First-principles data

With r²SCAN+rVV10 with HSE06 band edges, we obtain for cubic C(111) grown on Sm2O2S(0001) (remark: 4f levels left out) a VBO (C − Sm2O2S) of 2.26 eV and a CBO (C − Sm2O2S) of 3.63 eV.
With HSE06 hybrid DFT, we obtain for H_i–Ga_Cd in CdTe (cadmium telluride) (remark: shallow levels aren't counted) a maximum stable defect charge q of 2 e and a min. stable charge state of 0 e.
Calculations on C3H8CuN2O4 in P21/c with r²SCAN+rVV10 yield an EFG tensor eigenvalue V_zz for Cu of -7.06 ×10²¹ V/m², a (V_xx − V_yy)/V_zz at the Cu site of 0.60, an absolute value of the nuclear quadrupole coupling constant of copper of 37.6 MHz and a position of the highest-frequency peak in the copper NQR spectrum of 19.9 MHz.
With MS1, we obtain for As3 Co4 S4 Sb1 in P1 (remark: doubtful) a hole effective mass (harmonic mean over directions) of 0.447 mₑ.
Calculations on SrO2 (strontium peroxide) in C2/c (at T = 300 K) with r2SCAN meta-GGA yield an ω at 50% κ_ph accumulation of 76 cm^-1 and an ω at 90% κ_ph accumulation of 183 cm^-1.
Calculations on Co3 Ni4 Pt3 in P3m1 with GGA-PBEsol yield an average volume per atom of 12 Å^3/atom.
With r2SCAN meta-GGA, we obtain for Li1 Pu1 Rh1 Ru1 in F-43m an imaginary part of the dielectric constant due to interband transitions at 3 eV of 20 and an imaginary part of the dielectric constant due to interband transitions at 5 eV of 11.
Calculations on C1 K1 N5 O2 in Cc with GGA-PBEsol yield an average volume per atom of 14 Å^3/atom.
Calculations on a neutral Ga vacancy in MgPt2Ga in P63/mmc (32-atom cell, from the pure elements) with OFR2 (remark: doubtful: it includes the strain energy of another functional's geometry) yield a formation energy E_f of 2.6 eV.
Calculations on C5 Ru1 Se5 in C2/c (at a pressure of 8 GPa) with r²SCAN+rVV10+SOC yield an electron effective mass m* of 0.67 mₑ.
With r2SCAN meta-GGA, we obtain for As4 Ge1 Rh10 in R-3m a ⟨ε_2^inter⟩ (800–2500 nm) of 16.
Calculations on Fe1 O4 Y1 in I4_1/amd with r²SCAN+U yield a ⟨μ_spin(Fe)⟩ including induced moments of 3 μB.
With r2SCAN meta-GGA, we obtain for Ba5Ge2Si in I4/mcm a 450 nm reflectance of 37 %, a 550 nm reflectance of 47 %, a 633 nm reflectance of 44 % and a 650 nm reflectance of 44 %.
With HSE06 hybrid DFT, we obtain for ordered PbS0.4Se0.6 in R-3m a lowest optical phonon frequency at Γ (imaginary shown as negative) of 19.40 cm^-1.
With r2SCAN meta-GGA, we obtain for Ba2 O8 V2 Zn1 in P2_1/c a ⟨q_Bader⟩(Ba) of 1.66 e, a ⟨q_Bader⟩(Zn) of 1.33 e, a ⟨q_Bader⟩(V) of 2.23 e and a ⟨q_Bader⟩(O) of -1.14 e.
With r²SCAN+rVV10, we obtain for Na3Tl3PbCl8 in R-3m a Cl 3p PDOS per atom integrated over occupied states of 5.6 and a mean energy of the filled chlorine 3p states measured from the valence band edge of -1.75 eV.
With r²SCAN+U, we obtain for F6 Mg2 V1 in P4_2/mnm a minimum magnesium–fluorine bond distance d_min of 1.99 Å and a minimum vanadium–fluorine bond distance d_min of 2.07 Å.
With r2SCAN meta-GGA, we obtain for the (010) surface plane of Au1 Na4 Tl1 in Fmmm (top layer a half-occupied layer of Na2Tl2, then 3 Na) an outward relaxation of surface Na atoms relative to the slab center of 0.01 Å and an outward relaxation of surface Tl atoms relative to the slab center of -0.77 Å.
With r²SCAN+rVV10, we obtain for Hf1 S4 Te1 in P2/m an EFG tensor eigenvalue V_zz for Hf of -3.54 ×10²¹ V/m², a (V_xx − V_yy)/V_zz at the Hf site of 0.96, an absolute value of the nuclear quadrupole coupling constant of hafnium of 288 MHz, a position of the highest-frequency peak in the hafnium NQR spectrum of 55.6 MHz, an EFG tensor eigenvalue V_zz for Te of 6.01 ×10²¹ V/m² and a (V_xx − V_yy)/V_zz at the Te site of 0.35.
Calculations on I3 In1 Zn1 in C2/m with HSEsol yield a calculated smallest direct gap of 3.273 eV and a median optical transition energy of 5.800 eV.
Calculations on Cl1 K4 O12 in Im-3 with HSE06 hybrid DFT yield a calculated minimum direct band gap of 1.53 eV.
With r2SCAN meta-GGA, we obtain for Tc1 Ti2 W1 in Fm-3m a shear modulus of 27 GPa and a Young modulus of 77 GPa.
With r2SCAN meta-GGA, we obtain for Cd1 F12 Hg4 in I4/mmm an imaginary part of the dielectric constant due to interband transitions at 3 eV of 0.34 and an imaginary part of the dielectric constant due to interband transitions at 5 eV of 1.8.
Calculations on Bi2 O11 Te4 in P2_1/c with r2SCAN meta-GGA yield a C46 of 4.8 GPa.
Calculations on Au1 In4 Rh1 Y2 in Amm2 with r2SCAN meta-GGA yield a mean atoms-in-molecules (AIM) basin volume for Y of 17.0 Å³, a mean atoms-in-molecules (AIM) basin volume for Rh of 23.9 Å³, a mean atoms-in-molecules (AIM) basin volume for Au of 26.8 Å³ and a mean atoms-in-molecules (AIM) basin volume for In of 23.3 Å³.
With r²SCAN+rVV10, we obtain for O2 S1 Sn2 in Cm (remark: doubtful: the cell and its end members may not have kept one structure) a ΔH_mix relative to Sn2O3 (C2/m) and Sn2S3 (C2/m) of 49.39 meV atom⁻¹.
With r2SCAN meta-GGA, we obtain for Ca1 Ge2 O6 Zn1 in C2/c (at T = 600 K) a cubic anharmonicity of the forces at classical thermal amplitudes as a percentage of the harmonic term of 22, a four-phonon percentage of the total scattering rate of heat-carrying phonons of 14 and a percentage contribution of tunneling to thermal conductivity of 21.
Calculations on As1 Ca1 Ni2 Si1 in I4mm with HSE06 hybrid DFT yield an average volume per atom of 16 Å^3/atom.
Calculations on Cr4ZnC2As in P-6m2 with r2SCAN meta-GGA yield a d ln μ/d ln V of the magnetic moment μ of 1.22 and a hydrostatic bulk modulus of 129 GPa.
With GGA-PBEsol, we obtain for Co1 Ir2 Zr4 in R-3m an a of 4.535 Å, a c-axis lattice parameter of 22.09 Å, a mass density of 10.23 g/cm3, a mean nearest-neighbour (NN) spacing of 2.763 Å, a shortest Ir–neighbor distance in the first coordination shell of 2.752 Å and a distance from Ir to its farthest first-shell neighbor of 2.796 Å.
Calculations on the (010) surface plane of Li1 Mg5 O30 Ti12 in Amm2 with r2SCAN meta-GGA yield a surface energy per unit area of 0.9 J/m^2.
With HSE06+SOC, we obtain for Br2 Pd1 Se6 in P-1 an intrinsic electrical conductivity in the most conductive direction divided by the relaxation time at 900 K of 0.0012 ×10¹⁸ per Ω m s, an undoped electrical conductivity normalised by relaxation time τ (second principal axis, 900 K) of 0.00045 ×10¹⁸ per Ω m s and an undoped electrical conductivity normalised by relaxation time τ (third principal axis, 900 K) of 0.00038 ×10¹⁸ per Ω m s.